Simulation summary

compound, space group, method, calculated band gap [eV]
Ta2WZrSe8, P-6m2, DFT (LDA), 0.0
MnNbVO6, Pca21, hybrid DFT (HSE06), 2.1
ordered Sr0.5Ca0.5P, "P-62m, No. 189", hybrid DFT (HSE06), 1.1
U2PaNa3Te6, "C2/m, No. 12", r2SCAN+rVV10, 0.0